According to SevenNet-0 (machine-learned potential), V₂WTi (space group Fm3̄m) (P = 3 GPa) has a lowest optical phonon at the zone centre (negative if imaginary) of 114.2 cm⁻¹.

At the r2SCAN+rVV10 level, RbInS₂ (space group I4/mcm) (calculated at 300 K) shows a lattice thermal conductivity (a) of 2.2 W/(m K), a lattice thermal conductivity (b) of 2.2 W/(m K) and a lattice thermal conductivity (c) of 5.8 W/(m K).

At the r2SCAN meta-GGA level, Ca₆Rh₂Pt (space group Immm) shows a volume of 26 Å³/atom.

At the r2SCAN meta-GGA level, the (210) surface of LaIrSb3 (space group Pbcm) shows a surface energy of 0.9 J/m2.

According to r2SCAN meta-GGA, Fe₂Ir₉Cu (space group P4/mmm) has an energy of formation of 0.0 eV/atom.

According to r2SCAN+U, TiVF₆ (space group R3̄) has a net moment of 0.4 μB/atom.

According to r2SCAN+U, Ba2YFeO6 (space group Fm-3m) has an electron density of states mass of 3.0 m_e, an effective density of conduction states at 300 K of 1.3e+20 per cm³, a distance to the next conduction band of its spin of 0.00 eV, a hole mass of 2.2 m_e, a hole density of states mass of 4.2 m_e and an effective density of valence states at 300 K of 2.1e+20 per cm³.

At the DFT (PBEsol) level, SnSi₄Ge₂C (space group Cm) (under biaxial strain of -3% in the (001) plane) (remark: doubtful) shows a lowest optical phonon at the zone centre (negative if imaginary) of 49.63 cm⁻¹.

According to r2SCAN meta-GGA, Y₄CuBi (space group P2₁/m) has an electrons per atom (filled shells, Bi 6p) of 3.9 and a band centre from the Fermi level (filled shells, Bi 6p) of -2.89 eV.

According to r2SCAN+rVV10, LiBaScCl₆ (space group P3̄1c) has a distance to the next valence band of 0.00 eV.

At the r2SCAN meta-GGA level, the O 1s core level of bixbyite yttrium(III) oxide (reference: IrO2, in space group 136) shows a binding energy from the valence band top of 527.43 eV, a binding energy shift of -2.57 eV, an initial state part of the shift of -4.25 eV and a screening part of the shift of 1.68 eV.

According to r2SCAN+rVV10 with HSE06 band edges, interstitial S in RbPaS3 (space group Pm-3m) (remark: further charges may be stable) has a zero phonon line (hole capture at charge -2) of 1.31 eV and a classical barrier to nonradiative capture (hole capture at charge -2) of 0.02 eV.

According to DFT (PBEsol), Ta₂Nb₂CN (space group P3m1) (under biaxial strain of -1% in the (0001) plane) has a lowest optical phonon at the zone centre (negative if imaginary) of 74.74 cm⁻¹.

At the MACE-MPA-0 (machine-learned potential) level, Co2Pt3Ni2 (space group R3m) shows an energy of formation of 0.0 eV/atom.

According to r2SCAN meta-GGA, iridium-site bismuth in Cs₂IrCl₄Br₂ (space group I4/mmm) (1 in every 4 substituted) has a density of states within about 0.4 eV of the Fermi level of 0.434 states/eV per atom, a spin polarisation near the Fermi level of -56.72 %, a net spin moment of the cell of 3.982 μB and a largest spin moment on one atom of 0.694 μB.

At the r2SCAN+U level, Cr₈O₂₁ (space group P1̄) shows a calculated band gap of 1.5 eV.

According to r2SCAN meta-GGA, Nb₁₂Sn₃Te (space group Pmmm) has an energy of formation of -0.2 eV/atom.

At the HSE06 hybrid DFT level, the (001) surface of CdSiP2 (space group I-42d) (ending in half a plane of P over CdSi, from the bulk band edges) shows a surface ionization energy of 6.1 eV.

At the r2SCAN meta-GGA level, ScAg2Al (space group P63/mmc) shows a states at the Fermi level of 0.55 per eV per atom.

According to perturbation theory (r2SCAN), rutile (titania) (temperature: 900, bands: hse06, carriers: holes, doping: 19) has an electronic permittivity, as AMSET was given it of 7.0.

According to r2SCAN + SOC, holes in BaPd2Se4 (space group P21/m) (remark: The undoped crystal's own electrons and holes change the coefficient by 10 μV/K or more up to 10¹⁸ per cm³ at 600 K and up to 10¹⁹ at 900 K, and the second set's often at heavier doping and lower temperature too. Those values, of which some even have their sign reversed, hang on the gap, and on giving electrons and holes the same relaxation time. r2SCAN usually makes a gap too narrow. HSE06 gives these bands a gap of 1.09 eV) has a Seebeck coefficient at 600 K (doping 1e+18 per cm³) of 544 μV/K, a Seebeck coefficient at 600 K (doping 1e+19 per cm³) of 494 μV/K, a Seebeck coefficient at 600 K (doping 1e+20 per cm³) of 304 μV/K and a Seebeck coefficient at 600 K (doping 1e+21 per cm³) of 140 μV/K.

According to HSE06 hybrid DFT, BaSc₂O(BO₃)₂ (space group R32) has a calculated band gap of 5.7 eV.

According to r2SCAN meta-GGA, CsNa2NbO4 (space group I-42m) has a mean Bader basin volume (Cs) of 33.2 Å³, a mean Bader basin volume (Na) of 9.6 Å³, a mean Bader basin volume (Nb) of 11.9 Å³ and a mean Bader basin volume (O) of 19.8 Å³.

At the r2SCAN meta-GGA level, LiMgZnNb₄N₇ (space group R3m) shows a density of 6.40 g/cm³, an energy above competing phases of 168 meV/atom, a cohesive energy of 5.56 eV/atom and a states at Fermi level of 0.28 per eV per atom.